Computed values

compound; space group; case; method; remark; metastable ε(+1/0) − Ev [eV]
polar orthorhombic hafnium(IV) oxide; Pca2_1; complex of a H interstitial defect and a Mg dopant on a Hf site; r2SCAN; the host may rearrange around Mg_Hf–H_i(+1); 0.16